1. LiNbO3-type SnMgO$_3$: r²SCAN hull distance 6 meV/atom, cohesion energy 5.01 eV/atom, mass per unit volume 5.70 g cm⁻³, energy of formation including the spin-orbit interaction -2.308 eV/atom
2. GeS$_2$ in #43: PBEsol frequency of the lowest Γ-point optical mode (negative values denote imaginary frequencies) 29.17 cm-1
3. Sr2Ca2P2O in I4/mmm, electrons: r2SCAN + SOC thermoelectric power at 600 K and a carrier density of 1e+18 cm⁻³ -455 μV/K, thermoelectric power at 600 K and a carrier density of 1e+19 cm⁻³ -261 μV/K, thermoelectric power at 600 K and a carrier density of 1e+20 cm⁻³ -101 μV/K
4. NiAs-type BeTe in #194, at 10 GPa: HSE06 volume 17.0 Å³ per atom
5. HgW$_8$ in #139, under uniaxial strain of +2.4% in the [001] direction: HISS volume 16.3 Å³ per atom
6. 6H-MnRbCl$_3$: r2SCAN+U+rVV10 AFM–PM transition temperature T$_N$ 86 K, molecular-field ordering temperature 138 K, Curie–Weiss temperature -159 K, energy width of the spin-wave spectrum 17 meV, max. magnon speed 5.7 km/s; vs experimental value: Néel temperature 92 K, Curie-Weiss temperature -204 K (hexagonal)
7. Y$_4$La$_3$S$_8$(2 0 $\bar{1}$) slab in #12, La$_2$YS$_4$ termination above LaY$_3$S$_4$: r²SCAN electron work function 2.10 eV
8. Np$_2$AsN$_2$ in #164: r²SCAN unscreened Drude ħω_p 1.75 eV, position of the lowest plasmon resonance 17.25 eV, solar-weighted absorptance of an optically thick sample 58 %, daylight transmission at 10 nm thickness 26 %, interband ε$_2$ averaged over 800–2500 nm 13
9. Ga$_2$GeO$_4$ in #40, 600 K: r²SCAN lattice contribution to the thermal conductivity along a within one grain of size 100 nm 1.5 W/m-K, κ$_L$ along b in a single 100 nm grain 1.4 W/m-K, κ$_L$ along c in a single 100 nm grain 2.2 W/m-K
10. trigonal Se in #152, biaxial ε$_∥$ = -0.75%, (10$\bar{1}$0) plane: rVV10 frequency of the lowest Γ-point optical mode (negative values denote imaginary frequencies) 114.8 cm-1
11. Mn2RuTe6 in P-31m: r2SCAN + SOC MAE per unit volume -3.10 MJ/m³, E$_{MCA}$ -2.2 meV per magnetic atom
12. tetragonal Ir2NdSi2 in I4/mmm, neutral neodymium vacancy (VNd), in the neodymium-rich limit: r²SCAN defect formation enthalpy ΔH$_f$ 4.32 eV